Calculations on Hf3Nb2In3 (Immm) with r²SCAN yield a CIELAB lightness L* of 80, a CIELAB a* of -1, a CIELAB b* of 4 and a CIELAB chroma C* of 4. Calculations on RhPtZn₃Sn₂ (P6₃/mmc) with r²SCAN yield a CIELAB lightness L* of 75, a CIELAB a* of 3, a CIELAB b* of -1 and a CIELAB chroma C* of 3. With r²SCAN, we obtain for Sr2RuGa3 (P63/mmc) a CIELAB lightness L* of 78, a CIELAB a* of 1, a CIELAB b* of 4 and a CIELAB chroma C* of 4. Calculations on cubic Laves phase MgZn₂ with r²SCAN yield a CIELAB lightness L* of 92, a CIELAB a* of -1, a CIELAB b* of -1 and a CIELAB chroma C* of 2. Calculations on ScZrCo₂ (Fm3̄m) with r²SCAN yield a CIELAB lightness L* of 74, a CIELAB a* of 0.00, a CIELAB b* of -6 and a CIELAB chroma C* of 6. Calculations on TiTaMoRh (F4̄3m) with r²SCAN yield a CIELAB lightness L* of 84, a CIELAB a* of -6, a CIELAB b* of -1 and a CIELAB chroma C* of 6. Calculations on NbAgAu (P4/nmm) with r²SCAN yield a CIELAB lightness L* of 84, a CIELAB a* of 1, a CIELAB b* of 4 and a CIELAB chroma C* of 4. Calculations on Ba₂Pd₄AuBi₃ (P4̄m2) with r2SCAN+rVV10 yield a CIELAB lightness L* of 73, a CIELAB a* of 3, a CIELAB b* of 11 and a CIELAB chroma C* of 11. With r2SCAN+rVV10, we obtain for Ac₂RhCl (R3̄m) a CIELAB lightness L* of 62, a CIELAB a* of 3, a CIELAB b* of -3 and a CIELAB chroma C* of 4. Calculations on ScTiCu₄ZnGa (P4/mmm) with r²SCAN yield a CIELAB lightness L* of 69, a CIELAB a* of 4, a CIELAB b* of 2 and a CIELAB chroma C* of 5. Calculations on ThIrBC (P4/nmm) with r²SCAN yield a CIELAB lightness L* of 73, a CIELAB a* of 0.00, a CIELAB b* of 0.00 and a CIELAB chroma C* of 0.00. With r²SCAN, we obtain for Sc₂Pd₄Al₃ (Cmce) a CIELAB lightness L* of 77, a CIELAB a* of 1, a CIELAB b* of 8 and a CIELAB chroma C* of 8. Calculations on Sc₂GaSn (P2₁/m) with r²SCAN yield a CIELAB lightness L* of 73, a CIELAB a* of 0.00, a CIELAB b* of 3 and a CIELAB chroma C* of 3. Calculations on Sc₂Hf₃Al (Cmmm) with r²SCAN yield a CIELAB lightness L* of 79, a CIELAB a* of 3, a CIELAB b* of 4 and a CIELAB chroma C* of 5. With r²SCAN, we obtain for Li₂Rh₃B₂ (Pbam) a CIELAB lightness L* of 75, a CIELAB a* of -2, a CIELAB b* of 7 and a CIELAB chroma C* of 7. With r²SCAN, we obtain for Pt₂Ga₂Bi (I4/mmm) a CIELAB lightness L* of 83, a CIELAB a* of 2, a CIELAB b* of 5 and a CIELAB chroma C* of 5.